We ran r2SCAN+D3(BJ) on RuSn2 (I4/mcm) and found that its volume of the conventional unit cell (12 atoms) is 231.4 Å³.
When GaHgSe2 (I-42m) is calculated with PBE, the unit cell volume (Z = 4) is 412.5 Å³.
We ran PBEsol on Hf3TiCu2 (Amm2) and found that its unit-cell volume (12 atoms) is 208.5 Å³.
When CaO6SrTi2 (Amm2) is calculated with rigid-ion Morse (force field) (remark: doubtful), the cell volume V is 234.7 Å³, the number of atoms in the cell is 20 and the volume per atom is 11.73 Å³.
When Ba2MgO6Te (Fm-3m) is calculated with r2SCAN, the cell volume V is 538.8 Å³, the number of formula units Z is 4 and the volume per atom is 13.47 Å³.
We ran PET-OMat-S (machine-learned potential) on Al2Mo (Fm-3m) and found that its volume of the unit cell (Z = 4) is 224.3 Å³ and its volume per atom is 18.69 Å³.
We ran HSE06 on kagome Fe3Sn2 (R-3m) and found that its unit-cell volume (hexagonal axes) is 521.1 Å³, its number of atoms in the cell is 30 and its volume per atom is 17.37 Å³.
When tantalum pentoxide (Ta2O5) (I4/mmm) is calculated with LDA, the cell volume V (Z = 2) is 259.5 Å³ and the volume per atom is 18.53 Å³.
We ran SevenNet-0+D3(BJ) (machine-learned potential) on ScSiTe3 (R-3) and found that its conventional cell volume (hexagonal axes) is 847.4 Å³ and its number of formula units Z is 6.
When ordered In0.5Al0.5Se (I4/mcm) is calculated with optB86b-vdW, the volume of the conventional unit cell (16 atoms) is 407.0 Å³.
When HfV4W (F-43m) is calculated with r2SCAN, the volume of the conventional unit cell (24 atoms) is 359.8 Å³.
We ran r2SCAN on Tl5AlO4 (P21/c) and found that its unit cell volume (Z = 4) is 878.4 Å³.
We ran vdW-DF2 on HfO4Sn (Cmmm) and found that its cell volume V is 158.9 Å³ and its number of atoms in the cell is 12.
When Cs2Mn3S4 (Ibam) is calculated with HSE06, the unit cell volume is 990.0 Å³ and the number of formula units Z is 4.
When AuHfPd (I4mm) is calculated with PBEsol, the unit-cell volume is 103.2 Å³, the number of atoms in the cell is 6 and the volume per atom is 17.19 Å³.
We ran PBEsol on Mg3SSe2 (Immm) and found that its cell volume V is 231.3 Å³ and its number of atoms in the cell is 12.
We ran r2SCAN+rVV10 on Sb2Si3S6 (P-1) and found that its cell volume (Z = 4) is 1122 Å³.
When AlB2-type titanium diboride (P6/mmm) is calculated with HISS, the volume of the conventional unit cell (Z = 1) is 24.87 Å³.
When GeMoSi3W (Amm2) is calculated with r2SCAN+SOC, the cell volume is 165.5 Å³ and the number of atoms in the cell is 12.
We ran r2SCAN on Ba3NpO9Sc2 (P-3m1) and found that its cell volume V is 222.4 Å³, its number of atoms in the cell is 15 and its volume per atom is 14.83 Å³.
We ran r2SCAN on BaCu2EuF2S2 (P4mm) and found that its unit cell volume is 141.1 Å³ and its number of formula units Z is 1.
We ran MACE-MPA-0 (machine-learned potential) on La5LuBi2O6 (Cm) and found that its volume of the unit cell is 625.2 Å³ and its number of atoms in the cell is 28.
We ran LDA on TiAgAl (P63/mmc) and found that its unit cell volume is 94.05 Å³ and its number of formula units Z is 2.
We ran MACE-MPA-0+D3(BJ) (machine-learned potential) on Al6P5Sb (C2) and found that its unit cell volume is 512.3 Å³ and its number of formula units Z is 2.
We ran PBE on LaO6Y3 (R3) and found that its volume of the unit cell (hexagonal axes, 30 atoms) is 460.7 Å³.
When Gd4MnFe3Si4 (I-42m) is calculated with PBEsol, the unit cell volume (Z = 2) is 420.4 Å³.
We ran optB88-vdW on Mo2SeTe3 (P2_1/m) and found that its unit cell volume is 314.1 Å³, its number of formula units Z is 2 and its volume per atom is 26.18 Å³.
We ran HSE06 on AlCu2GaO4 (P2/m) and found that its cell volume is 83.80 Å³, its number of formula units Z is 1 and its volume per atom is 10.47 Å³.
We ran r2SCAN on Ti4V2Al3C3 (C2/c) and found that its unit cell volume (Z = 4) is 627.4 Å³.
We ran PBEsol on AlAs2B4Sb3 (R3m) and found that its cell volume (hexagonal axes) is 530.7 Å³, its number of atoms in the cell is 30 and its volume per atom is 17.69 Å³.
We ran r2SCAN on cerium monosilicide (CeSi) (Pnma) and found that its conventional cell volume is 195.6 Å³, its number of formula units Z is 4 and its volume per atom is 24.45 Å³.
When Cl6NiRb2 (P6_3mc) is calculated with r2SCAN+rVV10, the cell volume (18 atoms) is 448.9 Å³.